First-principles data

- orthorhombic Cu3 Ni1 in Cmmm: DFT-r2SCAN isochoric heat capacity (50 K) 18.8 J/(mol K), isochoric heat capacity (100 K) 57.2 J/(mol K), isochoric heat capacity (200 K) 85.6 J/(mol K), isochoric heat capacity (298 K) 92.8 J/(mol K), isochoric heat capacity (600 K) 98.0 J/(mol K), isochoric heat capacity (1000 K) 99.2 J/(mol K)